Computed values

* CuTi(PO₄)₂ (P2₁/m): DFT-r2SCAN unit cell volume 281.8 Å³, number of atoms in the cell 24, volume per atom 11.74 Å³
* NaSe (Immm): DFT-PBEsol volume of the conventional unit cell (8 atoms) 197.7 Å³, volume per atom 24.72 Å³